DFT results

When the barium nickel silicide BaNi$_2$Si [No. 59] is calculated with r2SCAN, the volume of the conventional unit cell is 158.2 Å³ and the number of formula units Z is 2. We ran PBEsol on Ru3Al [Immm] and found that its cell volume (8 atoms) is 106.9 Å³ and its volume per atom is 13.36 Å³. We ran r2SCAN on the zinc indium tin nitride ZnIn$_2$SnN$_4$ [No. 82] and found that its unit-cell volume is 232.2 Å³ and its number of formula units Z is 2. We ran r2SCAN on Nd3TaO7 [Cmc21] and found that its cell volume is 638.9 Å³ and its number of atoms in the cell is 44. When the tin silicide SnSi [No. 8] is calculated with SevenNet-0 (machine-learned potential) (remark: doubtful: it relaxed to a cell whose proportions differ from the given one's by over 8%), the unit-cell volume is 543.5 Å³ and the number of formula units Z is 10. We ran PBEsol on the scandium niobium indium carbide ScNbInC [No. 187] and found that its conventional cell volume is 130.6 Å³, its number of atoms in the cell is 8 and its volume per atom is 16.32 Å³. When příbramite (CuSbSe$_2$) is calculated with r2SCAN, the unit cell volume is 384.1 Å³ and the number of atoms in the cell is 16. When Ni3Ir2Pt2 [C2/m] is calculated with r2SCAN, the unit-cell volume is 184.8 Å³ and the number of atoms in the cell is 14. When Zn2SSe [F-43m] is calculated with PBE, the volume of the unit cell is 1392 Å³ and the number of formula units Z is 16. When rock-salt HgTe [No. 225] is calculated with LDA, the unit cell volume (8 atoms) is 211.7 Å³. We ran r²SCANh on CrOCl [Pmmn] and found that its cell volume (Z = 2) is 98.64 Å³. We ran r²SCAN+rVV10 on C$_{26}$H$_{22}$CuN$_4$O$_{10}$ [No. 2] and found that its unit cell volume (63 atoms) is 607.3 Å³ and its volume per atom is 9.640 Å³. When Sn$_2$SbSe$_4$ [No. 43] is calculated with PBEsol, the unit cell volume (Z = 8) is 1557 Å³. When the sodium scandium zinc nitride NaScZn$_4$N$_4$ [No. 10] is calculated with PBEsol, the cell volume (10 atoms) is 112.3 Å³. When HgAl2 [Fm-3m] is calculated with r2SCAN, the volume of the conventional unit cell (12 atoms) is 242.6 Å³. When C$_5$Ge$_2$Si$_3$ [No. 44] is calculated with LDA, the cell volume is 231.9 Å³ and the number of formula units Z is 2.